DFT results

K<sub>3</sub>Cu<sub>3</sub>P<sub>2</sub> in #166 | HSE06 | calculated band-gap energy: 2.1 eV
LaAgOTe in #129 | r²SCAN+rVV10 | mass per unit volume: 7.38 g/cm3 | ΔE vs. competing phases: -14 meV atom⁻¹ | crystal binding energy relative to isolated atoms: 5.32 eV atom⁻¹
α-GeTe in R3m, at 1 GPa | PBEsol | calculated band-gap energy: 0.3 eV [lab value: GeTe (R3m) at ambient pressure: optical gap = 0.5 eV]
Cs<sub>3</sub>Sb<sub>7</sub> in #4 | HSE06 | calculated E<sub>g</sub> (direct): 1.52 eV
RuB2 in Fddd | optB88-vdW (remark: doubtful) | electronic DOS in a window of about ±0.2 eV centered on the Fermi energy: 0.055 states/eV per atom
NbWReC in P4/nmm | r2SCAN | mean atomic volume: 13 Å³/atom
Ba<sub>2</sub>CdO<sub>3</sub> in #63 | r2SCAN | electronic dielectric permittivity ε<sub>el</sub> (r2SCAN meta-GGA): 4.35
Cs<sub>4</sub>PtTl<sub>4</sub> in #215 | PBE | formation energy: 0.0 eV atom⁻¹